At the MVS level, SnZn5Se2Te4 [P3m1] shows a mean electron effective mass of 0.85 electron masses.
At the DFT-r2SCAN level, TiCrMn2Rh12 [I4/mmm, tetragonal] shows a net magnetic moment of 0.53 μB per atom.